DFT results

Crystal; Space group; System; Method; Remark; Result
4H-SiC; P63mc; (Ge_Si–Sc_Si) defect complex; hybrid DFT (HSE06); -; "complex binding energy (positive means attraction) for (Ge_Si-Sc_Si)^{×} formed from Ge_Si^{×} + Sc_Si^{×} -0.05 eV; complex binding energy (positive means attraction) for (Ge_Si-Sc_Si)′ formed from Ge_Si^{×} + Sc_Si′ -0.07 eV"
monoclinic ZrO2; P21/c; (Ga_Zr–Ti_Zr) defect complex; hybrid DFT (HSE06); "the host may rearrange around Ga_Zr–Ti_Zr(+2); the host may rearrange around Ga_Zr(+2); the host may rearrange around Ti_Zr(+2); a level of Ga_Zr–Ti_Zr may be missing"; complex binding energy (positive means attraction) for Fermi level at the host's own trapped hole's level 0.09 eV
w-AlN; -; (Hf_Al–Li_Al) defect complex; DFT (r2SCAN); -; "complex binding energy (positive means attraction) for (Hf_Al-Li_Al)^{•} formed from Hf_Al^{•} + Li_Al^{×} 0.39 eV; complex binding energy (positive means attraction) for (Hf_Al-Li_Al)^{×} formed from Hf_Al^{•} + Li_Al′ 0.80 eV; complex binding energy (positive means attraction) for (Hf_Al-Li_Al)′ formed from Hf_Al^{•} + Li_Al′′ 1.36 eV"
InGaZnO4; P2/m; interstitial F next to interstitial H, an ordered alloy; hybrid DFT (HSE06); "F_i–H_i(+2) is lower with its parts further apart; the host may rearrange around F_i–H_i(+2); F_i(+1) can rearrange into a lower defect; F_i can rearrange into a lower defect"; complex binding energy (positive means attraction) for (F_i-H_i)^{••} formed from F_i^{•} + H_i^{•} 0.03 eV
wurtzite GaN; P63mc; (Si_Ga–F_i) defect complex; DFT (r2SCAN); F_i can rearrange into a lower defect; complex binding energy (positive means attraction) for (Si_Ga-F_i)^{×} formed from Si_Ga^{•} + F_i′ 0.44 eV
zincblende GaP; F-43m; (Cd_Ga–Cd_Ga) defect complex; hybrid DFT (HSE06); -; "complex binding energy (positive means attraction) for p-type limit, EF = Ev 0.21 eV; complex binding energy (positive means attraction) for EF = Ev + Eg/2 -0.38 eV; complex binding energy (positive means attraction) for n-type limit, EF = Ec -0.38 eV; complex binding energy (positive means attraction) for neutral pair from neutral constituents 0.21 eV"
corundum (Al2O3); -; (Ge_Al–Mg_Al) defect complex; PBE0; "some electrons of Ge_Al–Mg_Al(-4) may be the host's own; some electrons of Ge_Al(-3) may be the host's own"; complex binding energy (positive means attraction) for (Ge_Al-Mg_Al)′′′′ formed from Ge_Al′′′ + Mg_Al′ -0.94 eV
diamond cubic Si; -; (Sb_Si–Zn_Si) defect complex; hybrid DFT (HSE06); -; "complex binding energy (positive means attraction) for p-type limit, EF = Ev 0.56 eV; complex binding energy (positive means attraction) for EF = Ev + Eg/2 1.15 eV; complex binding energy (positive means attraction) for n-type limit, EF = Ec 1.20 eV; complex binding energy (positive means attraction) for neutral pair from neutral constituents 1.70 eV"
rutile SnO2; -; (In_Sn–Sb_Sn) defect complex; hybrid DFT (HSE06); -; "complex binding energy (positive means attraction) for p-type limit, EF = Ev -0.01 eV; complex binding energy (positive means attraction) for EF = Ev + Eg/2 0.53 eV; complex binding energy (positive means attraction) for n-type limit, EF = Ec 0.53 eV; complex binding energy (positive means attraction) for neutral pair from neutral constituents 2.84 eV"
β-Ga2O3; -; (Fe_Ga–In_Ga) defect complex; hybrid DFT (HSE06); -; "complex binding energy (positive means attraction) for Fermi level at the host's own trapped hole's level 0.04 eV; complex binding energy (positive means attraction) for EF = Ev + Eg/2 0.00 eV; complex binding energy (positive means attraction) for n-type limit, EF = Ec 0.02 eV; complex binding energy (positive means attraction) for neutral pair from neutral constituents 0.00 eV"
zircon-type HfSiO4; -; (F_O–v_O) defect complex; DFT (r2SCAN); -; "complex binding energy (positive means attraction) for (F_O-v_O)^{•••} formed from F_O^{•} + v_O^{••} 0.24 eV; complex binding energy (positive means attraction) for (F_O-v_O)^{•} formed from F_O^{•} + v_O^{×} 0.47 eV"
rhombohedral LaAlO3; R-3c; Hf on Al's site next to N on O's site; hybrid DFT (HSE06); "Hf_Al–N_O(+4) has rearranged away from the named sites; Hf_Al–N_O(+4) may not be converged"; complex binding energy (positive means attraction) for (Hf_Al-N_O)^{••••} formed from Hf_Al^{•} + N_O^{•••} -0.63 eV
α-quartz SiO2; -; (Al_Si–B_Si) defect complex; hybrid DFT (HSE06); the host may rearrange around Al_Si–B_Si(0); complex binding energy (positive means attraction) for (Al_Si-B_Si)^{×} formed from Al_Si^{×} + B_Si^{×} 1.30 eV
zincblende SiGe; -; (As_Si–Ga_Si) defect complex, ordered alloy structure; hybrid DFT (HSE06); As_Si–Ga_Si(0) can rearrange into a lower defect; complex binding energy (positive means attraction) for (As_Si-Ga_Si)^{×} formed from As_Si^{•} + Ga_Si′ 0.29 eV
beta-Si3N4; -; (O_N–H_i) defect complex; PBE0; -; complex binding energy (positive means attraction) for (O_N-H_i)^{••} formed from O_N^{•} + H_i^{•} -0.86 eV
CuAu-I ordered InGaAs2; P-4m2; Be on Ga's site next to S on As's site, an ordered alloy; hybrid DFT (HSE06); -; "complex binding energy (positive means attraction) for p-type limit, EF = Ev 0.39 eV; complex binding energy (positive means attraction) for EF = Ev + Eg/2 0.39 eV; complex binding energy (positive means attraction) for n-type limit, EF = Ec 0.39 eV; complex binding energy (positive means attraction) for neutral pair from neutral constituents 1.02 eV"
bixbyite In2O3; Ia-3; (C_O–Hf_In) defect complex; hybrid DFT (HSE06); "the host may rearrange around C_O–Hf_In(+5); C_O–Hf_In(+5) may not be converged; C_O(+6) may not be converged"; complex binding energy (positive means attraction) for EF = Ev + Eg/2 -1.79 eV
HfZrO4; Pc; Al on Zr's site next to Si on Hf's site, an ordered alloy; hybrid DFT (HSE06); "some electrons of Al_Zr–Si_Hf(-3) may be the host's own; some electrons of Si_Hf(-2) may be the host's own"; complex binding energy (positive means attraction) for (Al_Zr-Si_Hf)′′′ formed from Al_Zr′ + Si_Hf′′ -0.05 eV
m-HfO2; -; (Si_Hf–Y_Hf) defect complex; DFT (r2SCAN); -; "complex binding energy (positive means attraction) for (Si_Hf-Y_Hf)^{×} formed from Si_Hf^{•} + Y_Hf′ 0.72 eV; complex binding energy (positive means attraction) for (Si_Hf-Y_Hf)′ formed from Si_Hf^{×} + Y_Hf′ 0.42 eV"
ZrSiO4; I41/amd; vacancy of Si next to interstitial H; hybrid DFT (HSE06); "the host may rearrange around v_Si–H_i(0); the host may rearrange around v_Si(-1); v_Si can rearrange into a lower defect"; complex binding energy (positive means attraction) for (v_Si-H_i)^{×} formed from v_Si′ + H_i^{•} 2.45 eV
α-quartz GeO2; P3121; (Al_Ge–Y_Ge) defect complex; hybrid DFT (HSE06); "Al_Ge–Y_Ge can rearrange into a lower defect; Y_Ge can rearrange into a lower defect"; "complex binding energy (positive means attraction) for (Al_Ge-Y_Ge)^{×} formed from Al_Ge^{×} + Y_Ge^{×} 1.81 eV; complex binding energy (positive means attraction) for (Al_Ge-Y_Ge)′ formed from Al_Ge′ + Y_Ge^{×} 0.45 eV; complex binding energy (positive means attraction) for (Al_Ge-Y_Ge)′′ formed from Al_Ge′ + Y_Ge′ -0.84 eV"
diamond-cubic Ge; -; (C_Ge–F_i) defect complex; hybrid DFT (HSE06); -; "complex binding energy (positive means attraction) for p-type limit, EF = Ev 0.40 eV; complex binding energy (positive means attraction) for EF = Ev + Eg/2 0.14 eV; complex binding energy (positive means attraction) for n-type limit, EF = Ec 0.14 eV; complex binding energy (positive means attraction) for neutral pair from neutral constituents 0.14 eV"
B4 ZnO; -; (Si_Zn–H_i) defect complex; hybrid DFT (HSE06); -; "complex binding energy (positive means attraction) for p-type limit, EF = Ev -0.93 eV; complex binding energy (positive means attraction) for EF = Ev + Eg/2 -0.93 eV; complex binding energy (positive means attraction) for n-type limit, EF = Ec -0.43 eV; complex binding energy (positive means attraction) for neutral pair from neutral constituents -0.43 eV"
h-BN; P63/mmc; (N_B–H_i) defect complex; hybrid DFT (HSE06); "some electrons of N_B–H_i(-3) may be the host's own; N_B–H_i(-3) may not be converged; the host may rearrange around N_B(-1)"; complex binding energy (positive means attraction) for n-type limit, EF = Ec 2.29 eV